DFT results

formula, symmetry, system, method, remark, result
Fe-Pd-Pt compound FePdPt2, "P4/mmm, No. 123", -, DFT-r2SCAN, -, iron 3d occupation number per atom 6.5; mean energy of the filled iron 3d states measured from the Fermi level -3.55 eV; palladium 4d occupation number per atom 9.3; mean energy of the filled palladium 4d states measured from the Fermi level -2.56 eV; platinum 5d occupation number per atom 9.0; mean energy of the filled platinum 5d states measured from the Fermi level -3.40 eV
Ti6ZnAl2, C2/m, -, DFT-r2SCAN, "metallic, and in good metals electrons carry most of the heat", Pugh's ductility index (B/G) 2.12; compressional wave velocity 6.51 km s⁻¹; transverse speed of sound 3.50 km s⁻¹; average speed of sound 3.91 km s⁻¹; ΘD 458 K; minimum phonon thermal conductivity 1.2 W m-1 K-1
Ba3Au2Sn4, C2/m, -, DFT-r2SCAN, -, E_f -0.8 eV per atom
MgP2O6(100) surface, "C2/c, No. 15", "outermost layer 2 O, subsurface P and O, from the bulk band edges", DFT-r2SCAN, -, surface electron affinity χ 4.6 eV
Fm-3m VN(100) on P63/mmc Pt2B(10-10), -, -, r2SCAN+rVV10, -, work of separation 2.25 J/m²; shortest interatomic distance across the interface 1.49 Å; contact potential -1.85 eV
Ba-Pt compound Ba2Pt, "P-3m1, No. 164", -, r2SCAN+rVV10, -, asymmetry parameter η of the Ba EFG tensor 0.00
nickel tin telluride (Ni2SnTe2), -, "2D sheet, two layers, turned 180°, Te over Te", rev-vdW-DF2, -, "near-Fermi-level density of states (DOS, window half-width ≈ 0.2 eV) 0.643 states/eV per atom"
amorphous Zr51Si49 oxynitride with 33% N, -, -, r2SCAN+rVV10, a learned potential made the glass; this method failed its lab check; its conductivities tend to be low, kAF (T = 600 K) 1.06 W m-1 K-1
calcium nickel iridium antimonide (Ca2Ni4IrSb3), "P-4m2, No. 115", -, DFT-r2SCAN, -, bulk modulus B 102 GPa
β-Al0.75Ga1.25O3/β-Al1.25In0.5Ga0.25O3 on β-Ga2O3(001), -, -, a dielectric-dependent hybrid+SOC, -, conduction-band offset (β-Al1.25In0.5Ga0.25O3 minus β-Al0.75Ga1.25O3) -0.150 eV; calculated bandgap of β-Al0.75Ga1.25O3 5.714 eV; calculated bandgap of β-Al1.25In0.5Ga0.25O3 5.597 eV
Sr6YAl(BO3)6, R-3, "Si on B's site, in the growth that favours it most", r2SCAN with HSE06 band edges, -, defect formation energy of the +1 charge state for EF at the valence band edge -2.61 eV; defect formation energy of the 0 charge state for EF at the valence band edge 2.57 eV; defect formation energy of the -1 charge state for EF at the valence band edge 6.92 eV
rubidium yttrium plutonium chloride (RbYPuCl6), "P-31c, No. 163", -, r2SCAN+rVV10, -, energy above the convex hull 64 meV/atom; E_coh per atom 4.33 eV per atom; ρ_calc 3.50 g/cc; E_form (SOC) -2.432 eV per atom
C30H32Cl2Cu2N6O2S2, "C2/m, No. 12", -, r2SCAN+rVV10 shifted to the HSE06 gap, -, calculated onset energy in excess of the band gap Eg 0.06 eV; photon energy hν at the 10 per micron onset of direct absorption 2.67 eV; direct contribution to the absorption coefficient at 589 nm 0.00 per μm; ideal PCE at 0.5 μm absorber thickness (direct transitions only) 10.3 %
Ca-Ag-Zn-Sn compound Ca2AgZn3Sn4, "P-4m2, No. 115", -, DFT-r2SCAN, -, main component Vzz of the EFG tensor at Ca 1.00 ×10²¹ V/m²; asymmetry parameter η of the Ca EFG tensor 0.41; magnitude of CQ(Ca) 0.986 MHz; frequency of the uppermost Ca NQR line 0.208 MHz; main component Vzz of the EFG tensor at Ag -3.55 ×10²¹ V/m²; asymmetry parameter η of the Ag EFG tensor 0.00
barium palladium arsenide (BaPd2As), "I41/amd, No. 141", -, r2SCAN+rVV10, -, "unscreened intraband plasma energy 2.77 eV; minimum principal-axis bare plasma energy ħω_p,min 2.07 eV; lowest plasmon energy ħω_pl 9.39 eV; solar absorptance of an opaque sample 58 %; luminous transmittance of a 10 nm thick film 44 %; width of the hyperbolic region 0.17 eV"
actinium chloride (AcCl3), "P63/m, No. 176", Ac-site Zr, r2SCAN+rVV10 with HSE06 band edges, -, unpaired electron count at charge +1 0.00; unpaired electron count at charge 0 1; unpaired electron count at charge -1 2; unpaired electron count at charge -2 3
calcium tantalum oxide (Ca3TaO6), "R-3, No. 148", -, DFT-r2SCAN, -, C15 1.5 GPa
ordered Ag2Se0.5S0.5, "P4mm, No. 99", -, DFT-r2SCAN, -, powder d_eff 7.51 pm/V; maximum second-order NLO coefficient d for co-polarized fundamental and SH waves 9.63 pm/V; Miller's delta 0.025 pm/V
Pb0.756Sn0.244Se, Fm-3m, random alloy, r2SCAN+rVV10, -, mixing energy 3.2 meV/atom; symmetric Margules parameter W 0.035 eV per shared site; ρ_calc 7.72 g/cc; unit-cell volume increase over the Vegard value 0.3 %
KSmO2, R-3m, -, DFT-r2SCAN, -, "lattice contribution to the thermal conductivity at room temperature, maximized over direction (Boltzmann equation, r2SCAN functional) 9.30 W m-1 K-1"
beta-LiSn, "I41/amd, No. 141", -, DFT-r2SCAN, -, CIE L* 82; CIELAB a* -1; CIELAB b* -4; chroma (C*ab) 4
BaMgZn2Br8, P-3, -, r2SCAN+rVV10, -, conduction-band effective mass parallel to the ab plane 0.31 m₀; electron mass parallel to the c-axis 0.34 m₀
BaMg5As4, P-3m1, -, DFT-r2SCAN, -, most intense Raman peak 291 cm⁻¹; area % of the strongest Raman peak 30; Raman efficiency (strongest line) 840 ×10⁻⁹ per cm per sr; Raman efficiency summed over all modes 2800 ×10⁻⁹ per cm per sr; average electronic dielectric constant 8.50
europium tin phosphide (EuSnP), "P4/nmm, No. 129", -, r2SCAN+rVV10, -, interband part of Im ε(ω) at a photon energy of 0.5 eV 30; interband part of Im ε(ω) at a photon energy of 0.75 eV 31; interband part of Im ε(ω) at a photon energy of 1 eV 20; interband part of Im ε(ω) at a photon energy of 1.25 eV 13; interband part of Im ε(ω) at a photon energy of 1.5 eV 7.6; interband part of Im ε(ω) at a photon energy of 2 eV 7.7